Within r2SCAN meta-GGA, Li5La5Si4N12 in P-4b2 is found to have an energy of formation of -1.39 eV/atom.
rhombohedral Rh₇Sn₂Sr₃ in R3̄m, rhombohedral was studied in r2SCAN meta-GGA, where its volume equals 19.6 Å³/atom.
monoclinic BaBi₂PdPt in P2₁/m, monoclinic was studied in r2SCAN+rVV10, where its calculated band gap with spin-orbit coupling equals 0.00 eV.
Within r2SCAN+rVV10, triclinic C₁₆H₂₃NO₈ in P1, triclinic is found to have an elastic constant (C45) of 3.8 GPa, an elastic constant (C46) of -2.0 GPa and an elastic constant (C56) of -1.6 GPa.
A Se-on-Cd antisite defect (Se(Cd)) in wurtzite cadmium selenide in P6₃mc, hexagonal was studied in r2SCAN+rVV10 with HSE06 band edges (remark: further charges may be stable), where its zero phonon line (electron capture at charge +1) equals 1.14 eV, its relaxation energy (electron capture at charge +1) equals 0.51 eV, its mean phonon energy (electron capture at charge +1) equals 19 meV, its lower bound on the Huang Rhys factor (electron capture at charge +1) equals 27.2, its classical barrier to nonradiative capture (electron capture at charge +1) equals 0.20 eV and its emission peak if radiative (electron capture at charge +1) equals 0.63 eV.
An O dopant on a P site (O(P)) in cubic AlIn₃P₄ in P4̄3m, cubic (in the growth that favours it most) was studied in r2SCAN with HSE06 band edges, where its formation energy with Fermi level at valence band top (charge +1) equals 2.02 eV, its formation energy with Fermi level at valence band top (charge -1) equals 4.51 eV and its formation energy with Fermi level at valence band top (charge -2) equals 7.00 eV.
Within r2SCAN meta-GGA, tetragonal Ca₂Pt₄Si₃Ti in P4̄m2, tetragonal is found to have a reflectance (450 nm) of 46 %, a reflectance (550 nm) of 47 %, a reflectance (633 nm) of 49 % and a reflectance (650 nm) of 48 %.
monoclinic N₆Na₃NpTh₂ in C2/m, monoclinic was studied in r2SCAN meta-GGA, where its mean electron mass equals 33.00 m_e.